Simulation summary

Compound & Symmetry & Functional & Result \\
\hline
Y2Bi2O7 & C2221 & r²SCAN & conventional cell volume (Z = 4) 631.0 Å³ \\
WZ aluminum arsenide & - & r2SCAN+D3(BJ)-ATM+SOC & conventional cell volume (4 atoms) 90.56 Å³ \\